Computed values

[DFT-PBE] HfSnGe2O8 (I-4): volume of the conventional unit cell (Z = 2) = 257.4 Å³
[optB88-vdW] sodium barium copper sulfide (NaBa2Cu3S5) (C2/m): volume of the conventional unit cell (Z = 4) = 943.4 Å³, volume per atom = 21.44 Å³
[rigid-ion Morse (force field)] lithium zirconium oxide (Li2ZrO3) (Cmmm): unit cell volume = 131.6 Å³, number of atoms in the cell = 12
[HISS] molybdenum rhenium gallium carbide (MoReGaC) (P-3m1): volume of the conventional unit cell = 103.1 Å³, number of atoms in the cell = 8
[DFT-r2SCAN] lanthanum hafnium oxide (La2HfO5) (C2/c): volume of the conventional unit cell = 453.8 Å³, number of formula units Z = 4
[SevenNet-l3i5 (machine-learned potential)] Mg4Co2NiZn (R-3m): conventional cell volume (hexagonal axes, Z = 3) = 358.6 Å³
[DFT-HSE06] vanadium carbide (V2C) (Pbcn): cell volume (Z = 4) = 126.4 Å³, volume per atom = 10.53 Å³
[PET-OMAD-S (machine-learned potential)] magnesium lead sulfide (MgPbS2) (P4/mmm): unit-cell volume = 88.83 Å³, number of formula units Z = 1, volume per atom = 22.21 Å³
[AM05] ilmenite NiTiO3 (R-3): unit cell volume (hexagonal axes, Z = 6) = 293.7 Å³
[DFT (LDA)] Rb2MgGeO4 (I-4): unit-cell volume = 251.6 Å³, number of formula units Z = 2
[HSE12+SOC] potassium copper iodide (KCuI2) (I-42d): conventional cell volume = 598.6 Å³, number of formula units Z = 4
[DFT-r2SCAN] intermetallic BaSn3 (R-3m): cell volume V (hexagonal axes, Z = 12) = 1549 Å³, volume per atom = 32.28 Å³